Computed values

With r2SCAN+rVV10 with HSE06 band edges, we obtain for P21/c TlAsS2(001) on F-43m CdS(100) a valence band step from CdS to TlAsS2 of 0.25 eV and a conduction band step from CdS to TlAsS2 of 0.30 eV.